Computed values

When Tl2Bi4PtO8 in P-1, triclinic is calculated with HSE06+D3, the net moment is 0.00 μB/formula unit.

We ran revPBE on nickel(II) orthosilicate spinel (remark: in its own antiferromagnetic order) and found that its magnetic moment is 0.00 μB per formula unit.

We ran r²SCAN on Ti6Mo2N9 in Immm, orthorhombic (remark: the magnetic order is undecided) and found that its net moment per formula unit is 1.20 μB.

We ran r²SCAN on TiTaN3 in R3c, rhombohedral and found that its magnetic moment per formula unit is 0.00 μB.